Computed values

According to r2SCAN+SOC, ordered MgSe₀.₇₅S₀.₂₅ in Pm-3m, No. 221 has a spin-orbit splitting energy Δ_0 of the valence band of 0.34 eV, a valence-band spin splitting Δ_v of 0.00 meV, a linear spin-splitting coefficient for holes of 0.00 eV Å, an energy separation of the spin-split conduction bands of 0.00 meV and a CB spin-splitting coefficient α of 0.00 eV Å.

At the r2SCAN+SOC level, ordered GaSb₀.₅P₀.₅ in I-42d, No. 122 shows a spin-orbit splitting energy Δ_0 of the valence band of 0.40 eV, a valence-band spin splitting Δ_v of 2 meV, a linear spin-splitting coefficient for holes of 0.18 eV Å, an energy separation of the spin-split conduction bands of 3 meV and a CB spin-splitting coefficient α of 0.37 eV Å.

At the r2SCAN+SOC level, CuGaI2Br2 in C2 shows a spin-orbit splitting energy Δ_0 of the valence band of 0.20 eV, a valence-band spin splitting Δ_v of 0.00 meV, a linear spin-splitting coefficient for holes of 0.08 eV Å, an energy separation of the spin-split conduction bands of 2 meV and a CB spin-splitting coefficient α of 0.09 eV Å.

At the r2SCAN+SOC level, ZnIn₂Te₄ in I-4, No. 82 shows a spin-orbit splitting energy Δ_0 of the valence band of 0.81 eV, a valence-band spin splitting Δ_v of 2 meV, a linear spin-splitting coefficient for holes of 0.21 eV Å, an energy separation of the spin-split conduction bands of 2 meV and a CB spin-splitting coefficient α of 0.28 eV Å.

At the r2SCAN+SOC level, CaMgSe₂ in R-3m, No. 166 shows a spin-orbit splitting energy Δ_0 of the valence band of 0.40 eV, a valence-band spin splitting Δ_v of 0.00 meV, a linear spin-splitting coefficient for holes of 0.00 eV Å, an energy separation of the spin-split conduction bands of 0.00 meV and a CB spin-splitting coefficient α of 0.00 eV Å.

At the r2SCAN+SOC level, Ca₂ZnAs₂ in Cmc2₁, No. 36 shows a spin-orbit splitting energy Δ_0 of the valence band of 0.24 eV, a valence-band spin splitting Δ_v of 0.00 meV, a linear spin-splitting coefficient for holes of 0.15 eV Å and an energy separation of the spin-split conduction bands of 0.00 meV.

According to r2SCAN+SOC, ScGaF₆ in Fm-3m, No. 225 has a spin-orbit splitting energy Δ_0 of the valence band of 0.033 eV, a valence-band spin splitting Δ_v of 0.00 meV, a linear spin-splitting coefficient for holes of 0.00 eV Å, an energy separation of the spin-split conduction bands of 0.00 meV and a CB spin-splitting coefficient α of 0.00 eV Å.

According to r2SCAN+SOC, K₄H₃F in Pm-3m, No. 221 has a spin-orbit splitting energy Δ_0 of the valence band of 0.00 eV, a valence-band spin splitting Δ_v of 0.00 meV, a linear spin-splitting coefficient for holes of 0.00 eV Å, an energy separation of the spin-split conduction bands of 0.00 meV and a CB spin-splitting coefficient α of 0.00 eV Å.